First-principles data

r²SCAN predicts that tetragonal Al₇Li [P4/mmm] has a unit-cell volume of 127.8 Å³ and a number of formula units Z of 1. rev-vdW-DF2 gives tetragonal Sc₂O₂Se [I4/mmm] a unit-cell volume of 147.2 Å³, a number of formula units Z of 2 and a volume per atom of 14.72 Å³. r²SCAN+rVV10 gives rhombohedral CdCl₂ [R3̄m] a unit-cell volume (hexagonal axes, 9 atoms) of 221.8 Å³. GGA-PBEsol predicts that orthorhombic Al₅P₃As₂ [Imm2] has a unit-cell volume of 427.4 Å³, a number of formula units Z of 2 and a volume per atom of 21.37 Å³. HSE06+D3 predicts that ZrWMoS6 [Cm] has a unit-cell volume (18 atoms) of 346.8 Å³. r²SCAN gives orthorhombic CrNbB₂ [Amm2] a unit-cell volume of 79.08 Å³ and a number of atoms in the cell of 8. r²SCAN+rVV10 predicts that monoclinic Sn₄S₅O [Cm] has a unit-cell volume of 482.8 Å³ and a number of formula units Z of 2. GGA-PBEsol predicts that orthorhombic BiF₃ [Ama2] has a unit-cell volume of 439.4 Å³ and a number of atoms in the cell of 32. r²SCAN+rVV10 predicts that InGeSe3 [R-3] has a unit-cell volume (hexagonal axes) of 765.6 Å³, a number of formula units Z of 6 and a volume per atom of 25.52 Å³. r²SCAN-L predicts that ZnCdHg2SeTe3 [Pmm2] has a unit-cell volume (8 atoms) of 259.6 Å³. WC predicts that Mo3Bi [Pm-3n] has a unit-cell volume (8 atoms) of 138.9 Å³. r²SCAN gives tetragonal AuCu₂Zr₂ [P4/mbm] a unit-cell volume of 170.8 Å³ and a number of formula units Z of 2. revPBE+D3 predicts that orthorhombic As₂O₅ [P2₁2₁2₁] has a unit-cell volume of 348.9 Å³ and a number of atoms in the cell of 28. r²SCAN+rVV10 gives tetragonal SnCdO₂ [I4̄2d] a unit-cell volume (16 atoms) of 277.8 Å³. PET-OMat-S (machine-learned potential) predicts that orthorhombic AlNi₂Co₂Si₇ [Fmm2] has a unit-cell volume (Z = 4) of 633.6 Å³. GGA-PBEsol gives monoclinic Al₆AgCuNb₄ [C2/m] a unit-cell volume (Z = 2) of 378.2 Å³. GGA-PBEsol gives GeCO4 [P1] a unit-cell volume of 149.3 Å³ and a number of atoms in the cell of 12. HSE predicts that tetragonal Co₃MoTi₄ [P4/mmm] has a unit-cell volume of 108.1 Å³ and a number of formula units Z of 1. r²SCAN+rVV10 predicts that monoclinic As₂SeS₂ [P2₁/c] has a unit-cell volume (Z = 4) of 486.0 Å³. r²SCAN predicts that monoclinic MnGeSb₂TeSe₄ [Cm] has a unit-cell volume (Z = 2) of 486.7 Å³. rev-vdW-DF2 predicts that rhombohedral LaFAt₂ [R3m] has a unit-cell volume (hexagonal axes, Z = 3) of 392.0 Å³. r²SCAN predicts that tetragonal RhNdSi₃ [I4mm] has a unit-cell volume of 175.3 Å³, a number of atoms in the cell of 10 and a volume per atom of 17.53 Å³. SevenNet-l3i5+D3(BJ) (machine-learned potential) gives trigonal Al₂GaScO₆ [P3̄m1] a unit-cell volume (Z = 1) of 100.9 Å³. r²SCAN gives rhombohedral Pd₆K₇Se₁₂I [R3m] a unit-cell volume (hexagonal axes) of 2201 Å³, a number of atoms in the cell of 78 and a volume per atom of 28.22 Å³.